Simulation summary

NbCoSi [F-43m] by EV93 -> hole mass (harmonic mean over directions) 0.566 m_e
monoclinic PdN2O6 [#14], 2D sheet, 2L by optB88-vdW -> hole mass (harmonic mean over directions) 3.142 m_e